Simulation summary

Q: What does AM05 give for alpha-GaN (biaxially strained by -1.5% in the (0001) plane)?
A: The ΔE vs. the undeformed cell is 7.199 meV per atom and the mean in-plane stress (negative in compression) is -6.773 GPa.

Task: estimate the PET-OMat-S (machine-learned potential) result for AlB2N2P (P3m1) (+0.75% biaxial strain in the (0001) plane).
Answer: ΔE vs. the undeformed cell 1.499 meV per atom and mean in-plane stress (negative in compression) 3.296 GPa

Q: What does PW91 give for calcite CCaO₃ (R-3c) (biaxially strained by -0.8% in the (0001) plane)?
A: The ΔE vs. the undeformed cell is 0.670 meV per atom and the mean in-plane stress (negative in compression) is -1.077 GPa.

Task: estimate the MACE-MPA-0 (machine-learned potential) result for Li2PdO2 (Immm) (-2.25% uniaxial strain along [010], other dimensions held).
Answer: ΔE vs. the undeformed cell 2.483 meV per atom and σ (uniaxial, tension positive) -3.345 GPa

Task: estimate the PBEsol+D3 result for 2H-S₂Sn (P-3m1) (under uniaxial strain of -0.75% in the [1-100] direction).
Answer: ΔE vs. the undeformed cell 0.429 meV per atom and σ (uniaxial, tension positive) -0.851 GPa

Task: estimate the PET-OMat-S (machine-learned potential) result for delafossite AlCuO₂ (R-3m) (biaxially strained by -2% in the (0001) plane).
Answer: ΔE vs. the undeformed cell 9.033 meV per atom and mean in-plane stress (negative in compression) -7.476 GPa

Task: estimate the r²SCAN result for rock-salt NSc (under uniaxial strain of +2% in the [001] direction).
Answer: ΔE vs. the undeformed cell 4.833 meV per atom and σ (uniaxial, tension positive) 6.568 GPa

Task: estimate the PET-OMat-S (machine-learned potential) result for monoclinic CoS₂Se₂V₂ (Cm) (biaxially strained by +0.5% in the (001) plane).
Answer: ΔE vs. the undeformed cell 0.410 meV per atom and mean in-plane stress (negative in compression) 0.810 GPa

Task: estimate the Stillinger-Weber (force field) result for zinc-blende SeZn (biaxially strained by -1.5% in the (001) plane).
Answer: ΔE vs. the undeformed cell 2.920 meV per atom and mean in-plane stress (negative in compression) -1.385 GPa

Q: What does r²SCAN give for AlBP2 (P3m1) (+1.5% uniaxial strain along [1-100])?
A: The ΔE vs. the undeformed cell is 2.067 meV per atom and the σ (uniaxial, tension positive) is 2.785 GPa.

Q: What does GFN1-xTB (tight binding) give for rhombohedral Ge₂SiSn (R-3m) (biaxially strained by +1.5% in the (0001) plane)?
A: The ΔE vs. the undeformed cell is 3.528 meV per atom and the mean in-plane stress (negative in compression) is 1.456 GPa.

Task: estimate the r²SCAN+D3(BJ) result for sphalerite-type CdTe (+2.25% biaxial strain in (111), no Poisson relaxation).
Answer: ΔE vs. the undeformed cell 10.17 meV per atom and mean in-plane stress (negative in compression) 2.003 GPa